PBEsol predicts that akimotoite (MgSiO3) (R-3) has a cell volume (hexagonal axes) of 265.1 Å³ and a number of atoms in the cell of 30.
MACE-MPA-0 (machine-learned potential) gives SnSi<sub>2</sub>O<sub>6</sub> (C2, No. 5) a cell volume (Z = 2) of 268.1 Å³ and a volume per atom of 14.90 Å³.
AM05 predicts that Mo<sub>4</sub>WRu<sub>3</sub> (P4/mmm, No. 123) has a cell volume (8 atoms) of 117.5 Å³.
optB88-vdW predicts that alunite (KAl<sub>3</sub>(SO<sub>4</sub>)<sub>2</sub>(OH)<sub>6</sub>) has a cell volume (hexagonal axes) of 734.8 Å³ and a number of formula units Z of 3.